Simulation summary

InAlNSb (space group P3m1); GGA-PBE; unit-cell volume: 88.84 Å³; number of atoms in the cell: 4
CdZnSeTe (space group Cc); r²SCAN; unit-cell volume (16 atoms): 456.4 Å³
B2 AlIr (space group Pm-3m, No. 221); PET-OMATPES (a learned potential that was trained on r2SCAN), at its own relaxed structure and not DFT's; conventional cell volume: 26.86 Å³; number of atoms in the cell: 2
PbIr4Ge3 (space group Pm, No. 6); PET-OMAD-S (machine-learned potential); unit cell volume: 133.9 Å³; number of formula units Z: 1; volume per atom: 16.74 Å³